First-principles data

Hg₂SiO₄ [Fddd] by r2SCAN+rVV10 -> electric field gradient (EFG) V_zz at silicon nuclei 0.52 ×10²¹ V/m², electric field gradient (EFG) V_zz at oxygen nuclei 9.22 ×10²¹ V/m², quadrupole asymmetry parameter for oxygen 0.60, magnitude of the O quadrupole coupling constant 5.71 MHz, max. NQR freq. (O) 1.61 MHz
SrFeTi(PO₄)₃ [R3c] by r2SCAN+U -> electric field gradient (EFG) V_zz at strontium nuclei -14.1 ×10²¹ V/m², quadrupole asymmetry parameter for strontium 0.00, magnitude of the Sr quadrupole coupling constant 104 MHz, max. NQR freq. (Sr) 17.3 MHz, electric field gradient (EFG) V_zz at iron nuclei 0.70 ×10²¹ V/m², quadrupole asymmetry parameter for iron 0.00
titanium trisulphide [P2₁/m] by r2SCAN+rVV10 -> electric field gradient (EFG) V_zz at titanium nuclei -0.069 ×10²¹ V/m², quadrupole asymmetry parameter for titanium 0.43, magnitude of the Ti quadrupole coupling constant 0.414 MHz, max. NQR freq. (Ti) 0.087 MHz
YAg(SeO4)2 [R-3] by r2SCAN -> electric field gradient (EFG) V_zz at silver nuclei 0.089 ×10²¹ V/m², quadrupole asymmetry parameter for silver 0.00, electric field gradient (EFG) V_zz at yttrium nuclei -2.88 ×10²¹ V/m², quadrupole asymmetry parameter for yttrium 0.00, electric field gradient (EFG) V_zz at selenium nuclei -6.54 ×10²¹ V/m², quadrupole asymmetry parameter for selenium 0.00
LaYAsS [R3m] by r2SCAN+rVV10 -> electric field gradient (EFG) V_zz at lanthanum nuclei -0.27 ×10²¹ V/m², quadrupole asymmetry parameter for lanthanum 0.00, magnitude of the La quadrupole coupling constant 1.35 MHz, max. NQR freq. (La) 0.289 MHz, electric field gradient (EFG) V_zz at yttrium nuclei 0.74 ×10²¹ V/m², quadrupole asymmetry parameter for yttrium 0.00
Zr₄NiSn [P4/mcc] by r2SCAN -> electric field gradient (EFG) V_zz at zirconium nuclei 6.09 ×10²¹ V/m², quadrupole asymmetry parameter for zirconium 0.37, magnitude of the Zr quadrupole coupling constant 25.9 MHz, max. NQR freq. (Zr) 7.58 MHz, electric field gradient (EFG) V_zz at nickel nuclei 4.22 ×10²¹ V/m², quadrupole asymmetry parameter for nickel 0.00
La₂Cu₄AgSn₃ [P4̄m2] by r2SCAN -> electric field gradient (EFG) V_zz at lanthanum nuclei 3.37 ×10²¹ V/m², quadrupole asymmetry parameter for lanthanum 0.81, magnitude of the La quadrupole coupling constant 16.8 MHz, max. NQR freq. (La) 3.34 MHz, electric field gradient (EFG) V_zz at silver nuclei 10.1 ×10²¹ V/m², quadrupole asymmetry parameter for silver 0.00
Ca3SbP [P21/c] by r2SCAN+rVV10 -> electric field gradient (EFG) V_zz at antimony nuclei -3.50 ×10²¹ V/m², quadrupole asymmetry parameter for antimony 0.56, magnitude of the Sb quadrupole coupling constant 45.9 MHz, max. NQR freq. (Sb) 13.1 MHz, electric field gradient (EFG) V_zz at phosphorus nuclei -2.00 ×10²¹ V/m², quadrupole asymmetry parameter for phosphorus 0.42